First-principles data

Ca2Ti3O8 [C2/m] / r2SCAN (remark: without LO-TO splitting) / highest Γ-point phonon frequency: 697 1/cm
SrZn(CO3)2 [R-3] / HSE06 / calculated minimum vertical gap between the valence and conduction bands: 6.84 eV
monazite-type BiPO4 [P21/c], temperature: 300, mass of: Bi, mass: 138.9 / Boltzmann equation in r²SCAN, with Bi's mass set to 138.9 / wave-like tunneling fraction of the lattice thermal conductivity at 300 K from the Boltzmann transport equation in r2SCAN with the mass of one element altered: 30.76 % / four-phonon contribution to the total scattering rate of heat-carrying phonons at 300 K with one element's mass modified (BTE, r2SCAN): 14.2 % / mean free path Λ50 at which the normalized cumulative κ_lat reaches 0.5 (r²SCAN BTE, one element's mass modified, T = 300 K): 3.0 nm / κph,a (300 K, r2SCAN BTE, modified mass for one atomic species): 1.81 W/(m K) / b-axis lattice thermal conductivity at 300 K (BTE, r2SCAN) with the atomic mass of one element changed: 1.41 W/(m K) / κph ∥ c (300 K, phonon BTE, DFT-r2SCAN, modified mass for one element): 1.66 W/(m K)
Zn₂NBr [Pna2₁] / r2SCAN / occupation n_3d per Zn atom: 9.9 / occupied Zn 3d band centre relative to the VBM: -5.44 eV / occupation n_2p per N atom: 4.9 / occupied N 2p band centre relative to the VBM: -2.34 eV / occupation n_4p per Br atom: 5.7 / occupied Br 4p band centre relative to the VBM: -1.94 eV
HoCo2NiB2 [Cmmm] / r2SCAN / mean atomic volume: 10.7 Å^3/atom
SiP2S6 [R3] / r²SCAN+rVV10 and r²SCAN / electron Fröhlich coupling constant: 0.632 / electron-polaron binding energy Eb: 27 meV / conduction-band polaron mass: 0.50 mₑ / αh: 1.28 / hole polaron binding energy: 55 meV / hole polaron effective mass: 2.1 mₑ
a-ZrO₂/crystalline Ta₃Zr interface / r²SCAN with HSE06 band edges (remark: a learned potential made the glass; doubtful) / p-type Schottky barrier: 4.191 eV
CdSc3N [Pm-3m] / HSE06 / mean atomic volume: 17.7 Å^3/atom